When OsAs4 (C2221) is calculated with r²SCAN, the cell volume V (Z = 4) is 380.9 Å³. We ran r²SCAN on TcCaAsH (P4/nmm) and found that its conventional cell volume is 129.1 Å³ and its number of formula units Z is 2. We ran HSE06+D3 on defect chalcopyrite zinc aluminum selenide and found that its unit cell volume (14 atoms) is 322.1 Å³ and its volume per atom is 23.01 Å³. We ran r²SCAN+D4 on aluminum monoselenide (R3m) and found that its cell volume V (hexagonal axes, 12 atoms) is 301.7 Å³. We ran rSCAN on zirconium digermanide (P6₂22) and found that its volume of the unit cell (Z = 3) is 161.7 Å³. When Zr₂CSn MAX phase is calculated with GGA-PBEsol, the unit cell volume (8 atoms) is 140.7 Å³. When rubidium hydroxide (P2₁/m) is calculated with GGA-PBEsol, the conventional cell volume is 98.59 Å³ and the number of atoms in the cell is 6. We ran r²SCAN on Al₂In₂CaSrTe₅Se₃ (P1) and found that its cell volume V is 454.8 Å³ and its number of formula units Z is 1. When WMoTe4 (Pm) is calculated with optB88-vdW, the volume of the unit cell (12 atoms) is 319.2 Å³ and the volume per atom is 26.60 Å³. We ran GGA-PBEsol on Ni₄Y₃La (Cm) and found that its unit-cell volume is 317.6 Å³ and its number of atoms in the cell is 16. We ran PET-MAD-S 1.6 (machine-learned potential) on ZnAu₄LaMg₂ (R3̄m) and found that its conventional cell volume (hexagonal axes, Z = 3) is 484.0 Å³. When TaYC₂ (R3̄m) is calculated with r²SCAN, the volume of the conventional unit cell (hexagonal axes) is 157.8 Å³ and the number of formula units Z is 3. We ran r²SCAN+D3(BJ) on TiSn₂S₄Se₂ (C2/m) and found that its cell volume V is 413.6 Å³, its number of atoms in the cell is 18 and its volume per atom is 22.98 Å³. We ran PBE+D3(BJ) on AlB5N5P (P3m1) and found that its volume of the conventional unit cell is 120.9 Å³ and its number of formula units Z is 1. When SnAlRu₂ (P4/mmm) is calculated with PET-OMAD-S (machine-learned potential), the unit cell volume is 58.85 Å³ and the number of formula units Z is 1. When barium zirconium sulfide (C2/m) is calculated with GGA-PBEsol, the cell volume V (Z = 4) is 493.2 Å³.